Simulation summary

We ran r²SCAN on ordered Mg0.25Cd0.75O (space group Cmmm) and found that its vibrational entropy (50 K) is 3.4 J/(mol K), its vibrational entropy (100 K) is 13.6 J/(mol K), its vibrational entropy (200 K) is 34.4 J/(mol K), its vibrational entropy (298 K) is 50.4 J/(mol K), its vibrational entropy (600 K) is 82.6 J/(mol K) and its vibrational entropy (1000 K) is 107.4 J/(mol K).
When Bi2 Co1 Ti4 (space group I4/mcm) is calculated with r²SCAN, the vibrational entropy (50 K) is 28.0 J/(mol K), the vibrational entropy (100 K) is 86.8 J/(mol K), the vibrational entropy (200 K) is 182.0 J/(mol K), the vibrational entropy (298 K) is 246.4 J/(mol K), the vibrational entropy (600 K) is 364.7 J/(mol K) and the vibrational entropy (1000 K) is 452.9 J/(mol K).
We ran r2SCAN+rVV10 on As2 Ba1 Si2 (space group P42mc) and found that its vibrational entropy (50 K) is 20.5 J/(mol K), its vibrational entropy (100 K) is 58.0 J/(mol K), its vibrational entropy (200 K) is 118.0 J/(mol K), its vibrational entropy (298 K) is 161.0 J/(mol K), its vibrational entropy (600 K) is 243.0 J/(mol K) and its vibrational entropy (1000 K) is 305.5 J/(mol K).
When vanadium trioxide (V2O3) (space group P-1) is calculated with r2SCAN+U, the vibrational entropy (50 K) is 2.0 J/(mol K), the vibrational entropy (100 K) is 13.0 J/(mol K), the vibrational entropy (200 K) is 46.5 J/(mol K), the vibrational entropy (298 K) is 79.5 J/(mol K), the vibrational entropy (600 K) is 153.5 J/(mol K) and the vibrational entropy (1000 K) is 214.0 J/(mol K). In experiments on V2O3 (R-3c), the standard entropy is 98.3 J/(mol K) (298 K).
We ran r²SCAN on In1 Mg2 N4 P1 (space group Pmn21) and found that its vibrational entropy (50 K) is 4.8 J/(mol K), its vibrational entropy (100 K) is 22.4 J/(mol K), its vibrational entropy (200 K) is 68.0 J/(mol K), its vibrational entropy (298 K) is 113.6 J/(mol K), its vibrational entropy (600 K) is 223.2 J/(mol K) and its vibrational entropy (1000 K) is 317.6 J/(mol K).
When O1 Sb2 Sr3 (space group Cmcm) is calculated with r2SCAN+rVV10, the vibrational entropy (50 K) is 42.6 J/(mol K), the vibrational entropy (100 K) is 103.8 J/(mol K), the vibrational entropy (200 K) is 187.8 J/(mol K), the vibrational entropy (298 K) is 243.0 J/(mol K), the vibrational entropy (600 K) is 344.4 J/(mol K) and the vibrational entropy (1000 K) is 420.0 J/(mol K).
When Bi2 S4 Sr3 Te2 (space group R-3m) is calculated with r2SCAN+rVV10, the vibrational entropy (50 K) is 66 J/(mol K), the vibrational entropy (100 K) is 174 J/(mol K), the vibrational entropy (200 K) is 333 J/(mol K), the vibrational entropy (298 K) is 436 J/(mol K), the vibrational entropy (600 K) is 624 J/(mol K) and the vibrational entropy (1000 K) is 762 J/(mol K).
When Bi1 Cu1 S4 Zr1 (space group Imma) is calculated with r²SCAN, the vibrational entropy (50 K) is 29.4 J/(mol K), the vibrational entropy (100 K) is 81.9 J/(mol K), the vibrational entropy (200 K) is 171.5 J/(mol K), the vibrational entropy (298 K) is 233.8 J/(mol K), the vibrational entropy (600 K) is 350.7 J/(mol K) and the vibrational entropy (1000 K) is 438.9 J/(mol K).
We ran r²SCAN on Be1 La3 Lu1 S7 (space group P63) and found that its vibrational entropy (50 K) is 43 J/(mol K), its vibrational entropy (100 K) is 126 J/(mol K), its vibrational entropy (200 K) is 270 J/(mol K), its vibrational entropy (298 K) is 374 J/(mol K), its vibrational entropy (600 K) is 572 J/(mol K) and its vibrational entropy (1000 K) is 722 J/(mol K).
When Sr3Se2S (space group P-3m1) is calculated with r2SCAN+rVV10, the vibrational entropy (50 K) is 25.8 J/(mol K), the vibrational entropy (100 K) is 84.0 J/(mol K), the vibrational entropy (200 K) is 171.0 J/(mol K), the vibrational entropy (298 K) is 227.4 J/(mol K), the vibrational entropy (600 K) is 330.0 J/(mol K) and the vibrational entropy (1000 K) is 406.2 J/(mol K).
When Co4 Se8 Sn1 (space group F-43m) is calculated with r²SCAN, the vibrational entropy (50 K) is 36 J/(mol K), the vibrational entropy (100 K) is 126 J/(mol K), the vibrational entropy (200 K) is 291 J/(mol K), the vibrational entropy (298 K) is 407 J/(mol K), the vibrational entropy (600 K) is 624 J/(mol K) and the vibrational entropy (1000 K) is 788 J/(mol K).
We ran r2SCAN+U on Mg4NiO5 (space group C2/m) and found that its vibrational entropy (50 K) is 2 J/(mol K), its vibrational entropy (100 K) is 17 J/(mol K), its vibrational entropy (200 K) is 78 J/(mol K), its vibrational entropy (298 K) is 144 J/(mol K), its vibrational entropy (600 K) is 292 J/(mol K) and its vibrational entropy (1000 K) is 414 J/(mol K).
When BaAl2O4 (space group Ama2) is calculated with r²SCAN, the vibrational entropy (50 K) is 15.4 J/(mol K), the vibrational entropy (100 K) is 43.4 J/(mol K), the vibrational entropy (200 K) is 95.2 J/(mol K), the vibrational entropy (298 K) is 139.3 J/(mol K), the vibrational entropy (600 K) is 238.7 J/(mol K) and the vibrational entropy (1000 K) is 322.0 J/(mol K). In the lab, BaAl2O4 (P63) shows a standard entropy of 148.6 J/(mol K) (298 K).
When Pr2SiO4(CN2) (space group P-1) is calculated with r²SCAN, the vibrational entropy (50 K) is 14 J/(mol K), the vibrational entropy (100 K) is 50 J/(mol K), the vibrational entropy (200 K) is 126 J/(mol K), the vibrational entropy (298 K) is 189 J/(mol K), the vibrational entropy (600 K) is 326 J/(mol K) and the vibrational entropy (1000 K) is 442 J/(mol K).
We ran r2SCAN+rVV10 on lithium iodide (LiI) (space group Fm-3m) and found that its vibrational entropy (50 K) is 15.0 J/(mol K), its vibrational entropy (100 K) is 36.0 J/(mol K), its vibrational entropy (200 K) is 65.2 J/(mol K), its vibrational entropy (298 K) is 83.8 J/(mol K), its vibrational entropy (600 K) is 118.0 J/(mol K) and its vibrational entropy (1000 K) is 143.4 J/(mol K). When LiI (Fm-3m) is measured, the standard entropy is 86.78 J/(mol K) (298.15 K).
We ran r²SCAN on ScNbNi2Sn2 (space group R3m) and found that its vibrational entropy (50 K) is 11.4 J/(mol K), its vibrational entropy (100 K) is 51.0 J/(mol K), its vibrational entropy (200 K) is 126.6 J/(mol K), its vibrational entropy (298 K) is 180.0 J/(mol K), its vibrational entropy (600 K) is 280.8 J/(mol K) and its vibrational entropy (1000 K) is 356.4 J/(mol K).
We ran r²SCAN on HfPdAs (space group P-62m) and found that its vibrational entropy (50 K) is 17.1 J/(mol K), its vibrational entropy (100 K) is 47.1 J/(mol K), its vibrational entropy (200 K) is 90.6 J/(mol K), its vibrational entropy (298 K) is 118.8 J/(mol K), its vibrational entropy (600 K) is 169.8 J/(mol K) and its vibrational entropy (1000 K) is 207.9 J/(mol K).
When scandium sesquitelluride (Sc2Te3) (space group Fddd) is calculated with r2SCAN+rVV10, the vibrational entropy (50 K) is 28.0 J/(mol K), the vibrational entropy (100 K) is 77.5 J/(mol K), the vibrational entropy (200 K) is 150.0 J/(mol K), the vibrational entropy (298 K) is 197.0 J/(mol K), the vibrational entropy (600 K) is 282.0 J/(mol K) and the vibrational entropy (1000 K) is 345.5 J/(mol K).
When Li2CdGeS4 (space group Pmn21) is calculated with r²SCAN, the vibrational entropy (50 K) is 25.6 J/(mol K), the vibrational entropy (100 K) is 70.4 J/(mol K), the vibrational entropy (200 K) is 154.4 J/(mol K), the vibrational entropy (298 K) is 219.2 J/(mol K), the vibrational entropy (600 K) is 348.8 J/(mol K) and the vibrational entropy (1000 K) is 448.8 J/(mol K).
When orthorhombic perovskite HoGaO3 is calculated with r²SCAN, the vibrational entropy (50 K) is 6.5 J/(mol K), the vibrational entropy (100 K) is 24.0 J/(mol K), the vibrational entropy (200 K) is 64.0 J/(mol K), the vibrational entropy (298 K) is 99.0 J/(mol K), the vibrational entropy (600 K) is 175.0 J/(mol K) and the vibrational entropy (1000 K) is 236.0 J/(mol K).
When Na6 P4 Pb3 S16 (space group R3m) is calculated with r²SCAN, the vibrational entropy (50 K) is 148 J/(mol K), the vibrational entropy (100 K) is 368 J/(mol K), the vibrational entropy (200 K) is 713 J/(mol K), the vibrational entropy (298 K) is 957 J/(mol K), the vibrational entropy (600 K) is 1430 J/(mol K) and the vibrational entropy (1000 K) is 1792 J/(mol K).
We ran r2SCAN+rVV10 on BaCaAg2As2 (space group P-3m1) and found that its vibrational entropy (50 K) is 41.4 J/(mol K), its vibrational entropy (100 K) is 106.8 J/(mol K), its vibrational entropy (200 K) is 197.4 J/(mol K), its vibrational entropy (298 K) is 253.8 J/(mol K), its vibrational entropy (600 K) is 357.0 J/(mol K) and its vibrational entropy (1000 K) is 433.2 J/(mol K).
When Ga4As3N (space group P-43m) is calculated with r²SCAN, the vibrational entropy (50 K) is 21.6 J/(mol K), the vibrational entropy (100 K) is 72.8 J/(mol K), the vibrational entropy (200 K) is 164.8 J/(mol K), the vibrational entropy (298 K) is 232.8 J/(mol K), the vibrational entropy (600 K) is 364.8 J/(mol K) and the vibrational entropy (1000 K) is 464.8 J/(mol K).
When Sr3TaAs3O (space group Pnma) is calculated with r2SCAN+rVV10, the vibrational entropy (50 K) is 37.6 J/(mol K), the vibrational entropy (100 K) is 108.8 J/(mol K), the vibrational entropy (200 K) is 215.2 J/(mol K), the vibrational entropy (298 K) is 286.4 J/(mol K), the vibrational entropy (600 K) is 419.2 J/(mol K) and the vibrational entropy (1000 K) is 520.0 J/(mol K).